First-principles data

At the r²SCAN level, Y2Ni3B6 [Cmmm] shows an average Bader charge of Y of 1.81 e, an average Bader charge of Ni of -0.15 e and an average Bader charge of B of -0.53 e.

According to r²SCAN, the (10-1) surface plane of monoclinic Pr4Na2O2Cl9 [P21/m] (outermost layer 2 Cl, subsurface Cl) (remark: 4f levels left out) has an isotropic surface stress f (tensile positive) of 0.2 N/m.

At the r2SCAN+rVV10 level, NaTcBr5 [C2/c] shows a magnitude of the Tc quadrupole coupling constant of 28.8 MHz and a highest ν_NQR(Tc) of 4.71 MHz.

According to HSE06+SOC, electrons in monoclinic AlAgP2S6 [C2] has a Seebeck coefficient α for a doping density of 1e+18/cm³ at 600 K of -478 μV K⁻¹, a Seebeck coefficient α for a doping density of 1e+19/cm³ at 600 K of -284 μV K⁻¹, a Seebeck coefficient α for a doping density of 1e+20/cm³ at 600 K of -125 μV K⁻¹ and a Seebeck coefficient α for a doping density of 1e+21/cm³ at 600 K of -95 μV K⁻¹.

According to r²SCAN, In2GeS4 [C2/m] has a hole effective mass at 2° from the a axis of 0.31 m_e, a m_h* (∥ b) of 0.32 m_e and a hole effective mass at 2° from the c* axis of 2.8 m_e.

According to r2SCAN+SOC, holes in orthorhombic La3NS3 [Pnma] has a Seebeck coefficient α for a doping density of 1e+18/cm³ at 900 K of 773 μV K⁻¹, a Seebeck coefficient α for a doping density of 1e+19/cm³ at 900 K of 576 μV K⁻¹, a Seebeck coefficient α for a doping density of 1e+20/cm³ at 900 K of 378 μV K⁻¹ and a Seebeck coefficient α for a doping density of 1e+21/cm³ at 900 K of 188 μV K⁻¹.

According to HSE, a neutral zirconium monovacancy (site 2 of 3) in rhombohedral NbZr6C7 [R-3m] (42-atom cell) (remark: doubtful: the cell's symmetry or starting geometry may have kept it from a lower structure) has a N(E) within ~0.4 eV of E_F of 0.163 states/eV per atom.

According to r²SCAN, the (0001) surface plane of rhombohedral Sn2Ba3Te6 [R-3c] has a surface ionization potential of 4.35 eV.

At the r2SCAN+rVV10 level, triclinic RhTb6Br10 [P-1] shows an E_form of -1.84 eV atom⁻¹.

At the rev-vdW-DF2 level, monoclinic Bi7SbS12 [Pm] shows an E_form of -0.48 eV atom⁻¹.

According to r²SCAN, monoclinic PdIrCoY4 [P2/m] has a B_0 of 89 GPa.

According to r²SCAN, orthorhombic CoVTi [Cmcm] has a B_0 of 170 GPa.